{"formula": "Cm2GeCl2", "sg": "P-3m1", "xc": "r2SCAN+rVV10", "nearest-neighbour distance d(Cm–Cl) [angstrom]": 2.87, "nearest-neighbour distance d(Cm–Ge) [angstrom]": 2.92}
{"formula": "Pb4STe3", "sg": "P4/mmm", "xc": "r2SCAN+rVV10", "distance between the nearest lead and sulfur atoms [angstrom]": 2.99, "distance between the nearest lead and tellurium atoms [angstrom]": 3.16}
{"formula": "Al2CoLa8", "sg": "C2/m", "xc": "r2SCAN", "distance between the nearest lanthanum and cobalt atoms [angstrom]": 2.54, "La–La nearest-neighbor distance [angstrom]": 3.00, "distance between the nearest lanthanum and aluminum atoms [angstrom]": 3.31}
{"formula": "CoLa2Ni2", "sg": "Immm", "xc": "r2SCAN", "Ni–Ni nearest-neighbor distance [angstrom]": 2.43, "distance between the nearest cobalt and nickel atoms [angstrom]": 2.44, "distance between the nearest lanthanum and nickel atoms [angstrom]": 3.02}
{"formula": "AgKPm2S4", "sg": "Cmcm", "xc": "r2SCAN+rVV10", "distance between the nearest silver and sulfur atoms [angstrom]": 2.51, "distance between the nearest promethium and sulfur atoms [angstrom]": 2.81, "distance between the nearest potassium and sulfur atoms [angstrom]": 3.09}
{"formula": "CdCl8Li2U", "sg": "P2/m", "xc": "r2SCAN+U", "distance between the nearest lithium and chlorine atoms [angstrom]": 2.45, "distance between the nearest cadmium and chlorine atoms [angstrom]": 2.52, "distance between the nearest uranium and chlorine atoms [angstrom]": 2.60}
{"formula": "FrGeF5", "sg": "Imma", "xc": "r2SCAN", "distance between the nearest germanium and fluorine atoms [angstrom]": 1.76, "distance between the nearest francium and fluorine atoms [angstrom]": 3.10}
{"formula": "PtYbZn", "sg": "Pnma", "xc": "r2SCAN", "distance between the nearest platinum and zinc atoms [angstrom]": 2.60, "distance between the nearest ytterbium and platinum atoms [angstrom]": 2.93}
{"formula": "Ca5Ga6Y", "sg": "Immm", "xc": "r2SCAN", "distance between the nearest yttrium and gallium atoms [angstrom]": 3.05, "distance between the nearest calcium and gallium atoms [angstrom]": 3.10}
{"formula": "Br6FeSrTl2", "sg": "P-1", "xc": "r2SCAN+U+rVV10", "distance between the nearest iron and bromine atoms [angstrom]": 2.59, "distance between the nearest strontium and bromine atoms [angstrom]": 2.99, "distance between the nearest thallium and bromine atoms [angstrom]": 3.30}
{"formula": "Ca2CuGa7", "sg": "P4mm", "xc": "r2SCAN", "distance between the nearest copper and gallium atoms [angstrom]": 2.40, "Ga–Ga nearest-neighbor distance [angstrom]": 2.47, "distance between the nearest calcium and gallium atoms [angstrom]": 3.16}
{"formula": "CdF6K2Pb", "sg": "P21/c", "xc": "r2SCAN", "distance between the nearest cadmium and fluorine atoms [angstrom]": 2.23, "distance between the nearest lead and fluorine atoms [angstrom]": 2.43, "distance between the nearest potassium and fluorine atoms [angstrom]": 2.63}
{"formula": "C8H18ClLiN2O4", "sg": "Fdd2", "xc": "r2SCAN+rVV10", "distance between the nearest nitrogen and hydrogen atoms [angstrom]": 1.05, "distance between the nearest carbon and hydrogen atoms [angstrom]": 1.09, "distance between the nearest carbon and oxygen atoms [angstrom]": 1.25, "distance between the nearest lithium and oxygen atoms [angstrom]": 1.88, "distance between the nearest hydrogen and chlorine atoms [angstrom]": 2.50}
{"formula": "IrSe4Sn", "sg": "C2/m", "xc": "r2SCAN+rVV10", "distance between the nearest iridium and selenium atoms [angstrom]": 2.48, "distance between the nearest tin and selenium atoms [angstrom]": 2.70}
{"formula": "C14H14CdN2O5S2", "sg": "C2/c", "xc": "r2SCAN+rVV10", "distance between the nearest nitrogen and cadmium atoms [angstrom]": 2.31}
{"formula": "CoRu2Ta3", "sg": "Cmmm", "xc": "r2SCAN", "distance between the nearest tantalum and cobalt atoms [angstrom]": 2.63, "distance between the nearest tantalum and ruthenium atoms [angstrom]": 2.69}
{"formula": "spinel Lu2MgSe4", "xc": "r2SCAN+rVV10", "distance between the nearest magnesium and selenium atoms [angstrom]": 2.58, "distance between the nearest lutetium and selenium atoms [angstrom]": 2.79}
{"formula": "CsScSe5Th", "sg": "Cmcm", "xc": "r2SCAN+rVV10", "Se–Se nearest-neighbor distance [angstrom]": 2.39, "distance between the nearest scandium and selenium atoms [angstrom]": 2.70, "distance between the nearest thorium and selenium atoms [angstrom]": 2.96, "distance between the nearest cesium and selenium atoms [angstrom]": 3.59}
{"formula": "elpasolite-type F6FeK2Li", "xc": "r2SCAN+U", "distance between the nearest iron and fluorine atoms [angstrom]": 1.94, "distance between the nearest lithium and fluorine atoms [angstrom]": 2.05, "distance between the nearest potassium and fluorine atoms [angstrom]": 2.82}
{"formula": "La2Pd4Zn3Al", "sg": "P-4m2", "xc": "r2SCAN", "distance between the nearest palladium and zinc atoms [angstrom]": 2.53, "distance between the nearest palladium and aluminum atoms [angstrom]": 2.54, "distance between the nearest lanthanum and zinc atoms [angstrom]": 3.28}
{"formula": "C20H10O2", "sg": "C2/c", "xc": "r2SCAN+rVV10", "distance between the nearest carbon and hydrogen atoms [angstrom]": 1.08, "C–C nearest-neighbor distance [angstrom]": 1.37, "distance between the nearest carbon and oxygen atoms [angstrom]": 1.38}
{"formula": "Ti3TlN", "sg": "Pm-3m", "xc": "r2SCAN", "distance between the nearest titanium and nitrogen atoms [angstrom]": 2.10, "distance between the nearest titanium and thallium atoms [angstrom]": 2.97}
{"formula": "In2Ni9Y", "sg": "P4/mbm", "xc": "r2SCAN", "Ni–Ni nearest-neighbor distance [angstrom]": 2.36, "distance between the nearest nickel and indium atoms [angstrom]": 2.60, "distance between the nearest yttrium and nickel atoms [angstrom]": 3.00}
{"formula": "Co2Ir", "sg": "Immm", "xc": "r2SCAN", "Co–Co nearest-neighbor distance [angstrom]": 2.57, "distance between the nearest cobalt and iridium atoms [angstrom]": 2.58}
{"formula": "HfCoRhIn", "sg": "F-43m", "xc": "r2SCAN", "distance between the nearest cobalt and indium atoms [angstrom]": 2.75, "distance between the nearest hafnium and cobalt atoms [angstrom]": 2.75, "distance between the nearest hafnium and rhodium atoms [angstrom]": 2.75}
{"formula": "CaLaNi4Si2", "sg": "P-6m2", "xc": "r2SCAN", "distance between the nearest nickel and silicon atoms [angstrom]": 2.33, "distance between the nearest calcium and nickel atoms [angstrom]": 2.86, "distance between the nearest lanthanum and nickel atoms [angstrom]": 2.91}
{"formula": "MgCuAu6", "sg": "P4/mmm", "xc": "r2SCAN", "Au–Au nearest-neighbor distance [angstrom]": 2.84, "distance between the nearest copper and gold atoms [angstrom]": 2.84, "distance between the nearest magnesium and gold atoms [angstrom]": 2.86}
{"formula": "Ca2Ge4PdPt3", "sg": "P-4m2", "xc": "r2SCAN", "distance between the nearest platinum and germanium atoms [angstrom]": 2.46, "distance between the nearest palladium and germanium atoms [angstrom]": 2.52, "distance between the nearest calcium and platinum atoms [angstrom]": 3.28}
{"formula": "Al2MgZr", "sg": "P4/mmm", "xc": "r2SCAN", "distance between the nearest magnesium and aluminum atoms [angstrom]": 2.94, "distance between the nearest zirconium and aluminum atoms [angstrom]": 2.94}
{"formula": "IrScY", "sg": "P-62m", "xc": "r2SCAN", "distance between the nearest scandium and iridium atoms [angstrom]": 2.70, "distance between the nearest yttrium and iridium atoms [angstrom]": 2.95}
{"formula": "NpPS", "sg": "Cm", "xc": "r2SCAN", "P–P nearest-neighbor distance [angstrom]": 2.36, "distance between the nearest neptunium and sulfur atoms [angstrom]": 2.81}
{"formula": "La2GeSe", "sg": "P4/mmm", "xc": "r2SCAN+rVV10", "distance between the nearest lanthanum and germanium atoms [angstrom]": 3.08, "distance between the nearest lanthanum and selenium atoms [angstrom]": 3.08}